* BaYCuSe<sub>3</sub> (space group Cmcm, No. 63), barium-on-yttrium antisite defect: r2SCAN+rVV10 with HSE06 band edges transition level ε(0/−1) measured from the VBM 0.04 eV, transition level ε(0/−1) measured down from the CBM 1.74 eV
* Ba<sub>3</sub>Sr<sub>2</sub>Si<sub>2</sub>N<sub>6</sub> (space group C2/c, No. 15), at 300 K: DFT-r2SCAN frequency at 50% cumulative lattice thermal conductivity 45 cm^-1, frequency at 90% cumulative lattice thermal conductivity 184 cm^-1
* Ca10Pt7Ge3 (space group P63/mcm): DFT-r2SCAN reflectance (λ = 450 nm) 37 %, reflectance (λ = 550 nm) 54 %, reflectance (λ = 633 nm) 58 %, reflectance (λ = 650 nm) 58 %
* NaYMnBr<sub>6</sub> (space group P-31c, No. 163): r2SCAN+U+rVV10 heat of formation -1.76 eV per atom